Calculated properties

Calculations on rhombohedral Mo2Ru4AgAl (R-3m) with r2SCAN yield a density of states within about 0.2 eV of the Fermi level of 0.301 states/eV per atom.

With HISS, we obtain for tetragonal ScPtCd (I4mm) (with the lattice vectors of ScPtAu) a density of states within about 0.2 eV of the Fermi level of 0.193 states/eV per atom and a mean Fermi velocity of 8.466 10⁵ m/s.

With SCAN, we obtain for W3MoRu2 (P4/mmm) (on the lattice of Nb3MoRu2) a density of states within about 0.2 eV of the Fermi level of 1.256 states/eV per atom.

When unstrained Co2MnGa (L21, Fm-3m) is measured, the ordered moment is 3 μB (for Mn). Calculations on Heusler Co2MnGa (Fm-3m) (+1.6% uniaxial strain along [110]) with LDA yield a density of states within about 0.2 eV of the Fermi level of 0.607 states/eV per atom, a mean Fermi velocity of 1.799 10⁵ m/s, a spin polarisation near the Fermi level of 74.78 % and a largest spin moment on one atom of 2.591 μB.

Calculations on the monoclinic RbCuTe3(001) surface (C2/c) (film thickness 11.5 Å) with PBEsol yield a density of states within about 0.2 eV of the Fermi level of 0.484 states/eV per atom.

Calculations on trigonal BaCaZn2Ge2 (P-3m1) with PBEsol yield a density of states within about 0.2 eV of the Fermi level of 0.202 states/eV per atom, a shear modulus (Hill average) of 31.63 GPa, a Young's modulus (Hill average) of 75.94 GPa, an elastic constant C11 of 122.3 GPa, an elastic constant C12 of 22.70 GPa and an elastic constant C13 of 33.73 GPa.

Calculations on the (010) surface of Bi3SeS3 (P21/m) (3.8 Å film) with rev-vdW-DF2 (remark: doubtful) yield a density of states within about 0.2 eV of the Fermi level of 0.312 states/eV per atom.

With rev-vdW-DF2, we obtain for CuAu2PdIn (P3m1) a density of states within about 0.2 eV of the Fermi level of 0.415 states/eV per atom.

Calculations on tetragonal VIr5 (P4/mmm) with TM yield a density of states within about 0.2 eV of the Fermi level of 0.866 states/eV per atom.

Calculations on B2 NiMn ([001] axis strained uniaxially by +4.5%) with LDA yield a density of states within about 0.2 eV of the Fermi level of 0.811 states/eV per atom, a mean Fermi velocity of 3.223 10⁵ m/s, a spin polarisation near the Fermi level of -53.20 % and a largest spin moment on one atom of 3.354 μB.

With AM05, we obtain for tetragonal PdPtSi2 (P4mm) ([100] axis strained uniaxially by +1%) a density of states within about 0.2 eV of the Fermi level of 0.192 states/eV per atom, a mean Fermi velocity of 7.238 10⁵ m/s, an energy relative to the unstrained cell of 0.450 meV/atom and a uniaxial stress, positive in tension of 1.019 GPa.

With HSE06, we obtain for tetragonal SrZn2 (P4/nmm) (with the lattice vectors of SrAl2) a density of states within about 0.2 eV of the Fermi level of 0.541 states/eV per atom.